| Crystal | Space group | Functional | Alloy formation enthalpy from the P21/m parent compounds BaScAuTe₃ and BaScAuSe₃ [meV per atom] |
|---|---|---|---|
| monoclinic Ba₂Sc₂Au₂Te₅Se | Pm | DFT (PBEsol) | 4.814 |